antifluorite disodium sulfide, Cuᵢ center | HSE06 (remark: further charges may be stable) | (2+/+) thermodynamic transition level above the valence band edge 0.46 eV | (2+/+) thermodynamic transition level below the conduction band edge 3.07 eV | (+/-) thermodynamic transition level above the valence band edge 3.26 eV | (+/-) thermodynamic transition level below the conduction band edge 0.27 eV
CdInAsS (R3m), C on As's site, in the growth that favours it most | r²SCAN+rVV10 with HSE06 band edges | E_form (EF at midgap) 2.63 eV
Sn2SeTe (Pmmn) | HSE06 (remark: doubtful: it includes the strain energy of another functional's geometry) | heat of formation -0.3 eV/atom
MgS₂O₆F₂ (magnesium fluorosulfate) (P3̄), p-type transport | r²SCAN + spin-orbit coupling (remark: The holes are so heavy that they may hop rather than move in bands, which the calculation assumes) | thermoelectric power at 600 K and a carrier density of 1e+18 cm⁻³ 910 uV/K | thermoelectric power at 600 K and a carrier density of 1e+19 cm⁻³ 712 uV/K | thermoelectric power at 600 K and a carrier density of 1e+20 cm⁻³ 513 uV/K | thermoelectric power at 600 K and a carrier density of 1e+21 cm⁻³ 313 uV/K
Y₂Cu₂SnGe (P3m1) | r2SCAN | L* (CIELAB colour) 81 | CIELAB a* -1 | b* value 9 | C*ab 9
InAl₂Sb₃ (Cc), p-type transport | HSE06 + spin-orbit coupling | thermoelectric power at 600 K and a carrier density of 1e+18 cm⁻³ 521 uV/K | thermoelectric power at 600 K and a carrier density of 1e+19 cm⁻³ 324 uV/K | thermoelectric power at 600 K and a carrier density of 1e+20 cm⁻³ 144 uV/K | thermoelectric power at 600 K and a carrier density of 1e+21 cm⁻³ 53 uV/K
LiGdPdSn (F4̄3m) | r2SCAN | pressure coefficient of the band gap dE_g/dP 20.5 meV/GPa | computed volumetric deformation potential of the energy gap -1.78 eV | computed V(∂Eg^dir/∂V) -1.63 eV | slope of ln(magnetic moment) vs. ln(volume) 0.05 | incompressibility K 86.7 GPa
Li₃US₄ (I4/mmm) | r2SCAN | computed lowest direct bandgap 1.11 eV | computed fundamental gap including spin–orbit effects 0.76 eV
Bi₆GeTe₁₀ (R3̄m) | r²SCAN + spin-orbit coupling (remark: The undoped crystal's own electrons and holes change the coefficient by 10 μV/K or more up to 10¹⁹ per cm³ at 300 K, up to 10²⁰ at 600 K and up to 10²⁰ at 900 K, and the second set's often at heavier doping and lower temperature too. Those values, of which some even have their sign reversed, hang on the gap, and on giving electrons and holes the same relaxation time. r2SCAN usually makes a gap too narrow. HSE06 gives these bands a gap of 0.02 eV) | thermoelectric power of the undoped crystal parallel to the a axis at 300 K -21 uV/K | thermoelectric power of the undoped crystal parallel to the a axis at 600 K -15 uV/K | thermoelectric power of the undoped crystal parallel to the a axis at 900 K -35 uV/K
Zr4In2N (I41/amd) | r2SCAN | C11 235 GPa | C12 96.2 GPa | C13 74.9 GPa | C33 168 GPa | C44 40.0 GPa | C66 89.8 GPa
Ca₃Ni₃PdO₈ (R3̄m), at 600 K | r²SCAN+U | frequency at 50% cumulative lattice thermal conductivity 78 cm⁻¹ | frequency at 90% cumulative lattice thermal conductivity 209 cm⁻¹
Zr₄Si₃As₄Te (Pmm2) | r2SCAN | volume per atom 19 Å³/atom
ScRh₄In₃ (Pmmm), -3% uniaxial strain along [010] | CHGNet 0.3.0 (machine-learned potential) | strain energy Es 2.393 meV atom⁻¹ | uniaxial normal stress (compression negative) -1.375 GPa
Mg₂BiS (R3̄m) | r2SCAN | unscreened Drude plasma energy 5.04 eV | minimum unscreened ħω_p over polarizations 0.49 eV | lowest plasmon energy 15.84 eV | solar absorptance of an opaque sample 50 % | spectral extent of optical hyperbolicity 1.11 eV
La₂CuSn₂ (C2/m) | r2SCAN | average net Bader charge per La atom 1.31 e | average net Bader charge per Cu atom -0.48 e | average net Bader charge per Sn atom -1.07 e
LaIr₂B₂C (I4/mmm), Mössbauer hyperfine parameters of 193Ir | r2SCAN | isomer shift (IS) at the Ir site relative to Ir metal 0.47 mm/s
Cs₂KAc₃Te₆ (C2/m) | r2SCAN | mass density 5.342 g/cm^3 | average nearest-neighbor distance 3.462 Å | unit-cell edge length a 8.480 Å | cell parameter along the b axis 14.69 Å | lattice parameter c 9.191 Å | β angle of the conventional unit cell 107.9 deg
PaGeMoO₆ (P3̄1c) | HSE06 | computed E_gap 3.1 eV
In3Ga2B2P7 (R3m) | MS1 (remark: doubtful: it includes the strain energy of another functional's geometry) | heat of formation 0.0 eV/atom
SmZn₂Al₂ (I4/mmm) | r2SCAN | Al quadrupolar coupling constant CQ (absolute value) 5.36 MHz | highest zero-field quadrupole resonance frequency of the Al nuclei 1.61 MHz
P63/mmc WS2(0001) on F-43m InAs(110), fit 2 | r²SCAN+rVV10 | ideal work of separation 0.238 J/m2 | shortest nearest-neighbour distance across the interface 3.16 Å | interface dipole potential 0.0279 eV
Pb₂(CO₃)F₂ (Pbcn) | r2SCAN | volume per atom 14 Å³/atom
CaLaFeTaO₆ (Pc), at 600 K | r²SCAN+U | median MFP of heat-carrying phonons 15 nm | median group velocity vg of the heat carriers 2.7 km/s | median heat-carrier lifetime 4.0 ps
Na3ThF7 (Cm) | r2SCAN | shortest Na–F distance 2.23 Å | shortest Th–F distance 2.25 Å